Simulation summary

Q: What does PBE+D3 give for orthorhombic SbSI in Pnma, No. 62?
A: The unit cell volume (Z = 4) is 366.1 Å³.

Q: What does PBEsol give for tetragonal Pb$_2$HfTiO$_6$ in P4/mmm, No. 123?
A: The conventional cell volume (10 atoms) is 130.0 Å³.

Q: What does revTPSS give for trigonal Al$_3$NAs$_2$ in P3m1, No. 156?
A: The volume of the unit cell (Z = 1) is 110.4 Å³ and the volume per atom is 18.40 Å³.

Task: estimate the rVV10 result for AgCrP2S6 in P2/c (remark: not the ground state).
Answer: unit cell volume 416.6 Å³, number of atoms in the cell 20 and volume per atom 20.83 Å³

Q: What does PBEsol give for BaHfP2O8 in C2/m?
A: The cell volume is 355.1 Å³, the number of formula units Z is 2 and the volume per atom is 14.80 Å³.

Task: estimate the PBEsol result for tetragonal Pu$_2$Pt$_2$Ga in P4/mbm, No. 127 (remark: not the ground state).
Answer: cell volume 204.8 Å³ and number of atoms in the cell 10

Q: What does HSE06 give for α-cristobalite SiO2 in P41212?
A: The volume of the unit cell (12 atoms) is 181.8 Å³ and the volume per atom is 15.15 Å³.

Task: estimate the r2SCAN result for triclinic Hg$_{10}$Zn$_6$TcO$_{17}$(OH) in P1, No. 1.
Answer: conventional cell volume 539.3 Å³ and number of atoms in the cell 36

Q: What does r2SCAN give for Ag8ZnGa2 in C2/m?
A: The unit cell volume is 368.1 Å³ and the number of atoms in the cell is 22.

Q: What does PET-OMAD-S (machine-learned potential) give for hexagonal Ba$_3$Sr$_3$As$_4$P$_2$ in P$\bar{6}$2m, No. 189?
A: The unit cell volume (12 atoms) is 377.7 Å³ and the volume per atom is 31.48 Å³.

Task: estimate the r2SCAN+rVV10 result for triclinic C$_{16}$H$_{10}$Br$_2$F$_4$N$_2$ in P$\bar{1}$, No. 2.
Answer: unit cell volume (Z = 2) 775.2 Å³

Task: estimate the HSE12s result for Sc3As2 in R-3m.
Answer: unit-cell volume (hexagonal axes) 342.1 Å³ and number of atoms in the cell 15

Task: estimate the r2SCAN+rVV10 result for TiAlAs2 in P3m1.
Answer: unit cell volume (Z = 20) 1587 Å³

Task: estimate the PET-OMAD-S (machine-learned potential) result for theta-Al$_2$O$_3$.
Answer: unit cell volume (20 atoms) 188.7 Å³ and volume per atom 9.435 Å³

Q: What does r2SCAN give for rhombohedral Ac$_4$Sb$_3$F$_3$ in R$\bar{3}$m, No. 166?
A: The volume of the unit cell (hexagonal axes, 30 atoms) is 854.7 Å³.

Q: What does r2SCAN+rVV10 give for W2TcSn in Fm-3m?
A: The cell volume is 262.9 Å³ and the number of formula units Z is 4.

Q: What does revPBE give for MgCNi3 in Pm-3m?
A: The cell volume V is 56.99 Å³, the number of formula units Z is 1 and the volume per atom is 11.40 Å³.

Task: estimate the PBEsol result for TiFe in Pm-3m.
Answer: conventional cell volume 24.70 Å³, number of atoms in the cell 2 and volume per atom 12.35 Å³

Q: What does r2SCAN give for rhombohedral Gd$_3$Yb$_3$Tl$_2$N in R3m, No. 160?
A: The unit cell volume (hexagonal axes) is 696.6 Å³ and the number of atoms in the cell is 27.

Q: What does PBE give for cubic ordered CdTe$_{0.75}$Se$_{0.25}$ in Pm$\bar{3}$m, No. 221?
A: The volume of the conventional unit cell is 222.2 Å³, the number of atoms in the cell is 8 and the volume per atom is 27.77 Å³.

Task: estimate the r2SCAN+U result for monoclinic Li$_5$Cu(PO$_4$)$_2$ in P2$_1$/m, No. 11.
Answer: volume of the unit cell (32 atoms) 321.0 Å³

Q: What does RPBE give for M-type YTaO$_4$?
A: The volume of the conventional unit cell is 310.0 Å³ and the number of formula units Z is 4.

Q: What does r2SCAN give for orthorhombic ZrMoN$_2$ in Pnma, No. 62?
A: The unit-cell volume is 176.3 Å³ and the number of formula units Z is 4.

Task: estimate the PET-OMAD-S (machine-learned potential) result for hexagonal Ti$_2$GaB in P6$_3$/mmc, No. 194.
Answer: volume of the unit cell (Z = 2) 114.5 Å³ and volume per atom 14.32 Å³

Q: What does rVV10 give for NaCl-type ThS?
A: The unit-cell volume (Z = 4) is 193.3 Å³.

Task: estimate the r2SCAN result for rhombohedral Sn$_2$STe in R$\bar{3}$m, No. 166.
Answer: cell volume (hexagonal axes) 336.1 Å³ and number of formula units Z 3

Q: What does LDA give for cubic PdSi$_2$ in Fm$\bar{3}$m, No. 225?
A: The unit cell volume (Z = 4) is 187.4 Å³.

Task: estimate the r2SCAN result for tetragonal Co$_2$B in I4/mcm, No. 140.
Answer: unit-cell volume 103.1 Å³, number of formula units Z 4 and volume per atom 8.590 Å³

Q: What does PW91 give for rhombohedral Ga$_7$P$_3$Sb$_4$ in R3m, No. 160?
A: The unit cell volume (hexagonal axes) is 1109 Å³ and the number of formula units Z is 3.

Task: estimate the r2SCAN+rVV10 result for NbSeCl in R3m.
Answer: unit cell volume (hexagonal axes) 188.1 Å³ and number of formula units Z 3

Q: What does PBEsol give for Zr4N in Cmmm?
A: The unit cell volume (Z = 2) is 189.4 Å³ and the volume per atom is 18.94 Å³.

Task: estimate the LDA result for tetragonal ScZrSi$_2$Bi$_2$ in P4mm, No. 99.
Answer: unit cell volume (Z = 1) 124.7 Å³